Simulation summary

With r2SCAN+rVV10 with HSE06 band edges, we obtain for Sn(100) on KBr(001) (rock salt structure) a φ_Bn of 2.81 eV.
Calculations on the GaN(000-1)–LaZn5 interface with r2SCAN with HSE06 band edges (remark: this method failed its lab check) yield a φ_Bn of 1.04 eV and a φ_Bp of 2.11 eV.
Calculations on P63/mmc Hf(10-11) on P-4m2 AlGaAs2(100) [zincblende (110)] with r2SCAN+rVV10 with HSE06 band edges (remark: this method failed a lab check: a barrier's change between two metals on one substrate) yield a φ_Bn of 0.644 eV and a φ_Bp of 1.11 eV.
Calculations on the Ga2AsP(001)–Y3Ge5 interface with r2SCAN with HSE06 band edges (remark: this method failed a lab check: a barrier's change between two contacts on one III–V crystal; this method failed a lab check: a barrier's change between two nitrides or other such compounds on Si or Ge) yield a φ_Bn of 0.686 eV and a φ_Bp of 1.12 eV.
Calculations on chlorine on an interstitial interface site of a TiSi(001) film on Si(111) (areal density 1.95 × 10¹⁴ cm⁻²) with HSE06 (remark: another sort of site lies lower; an idealized interface; the same calculation in r2SCAN failed its lab check) yield an electron barrier height of 0.14 eV and a hole barrier height of 1.01 eV.
Calculations on orthorhombic CaH2(001) contacted by orthorhombic PtGe(011) with r2SCAN+rVV10 with HSE06 band edges (remark: this method failed a lab check: a barrier's change between two metals on one substrate) yield a φ_Bn of 1.43 eV and a φ_Bp of 2.70 eV.
With r2SCAN with HSE06 band edges, we obtain for the GaSb(100)–Al interface (remark: this method failed a lab check: a barrier's change between two contacts on one III–V crystal; this method failed a lab check: a barrier's change between two nitrides or other such compounds on Si or Ge) a φ_Bn of 0.35 eV and a φ_Bp of 0.18 eV. Measurements on Al on GaSb find a Schottky barrier for electrons of 0.6 eV (300 K, n-type; average where reported values spread).
Calculations on the ZnS(110)–Y3Si5 interface with r2SCAN with HSE06 band edges (remark: this method failed a lab check: a barrier's change between two contacts on one III–V crystal; this method failed a lab check: a barrier's change between two nitrides or other such compounds on Si or Ge) yield a φ_Bn of 1.15 eV and a φ_Bp of 2.21 eV.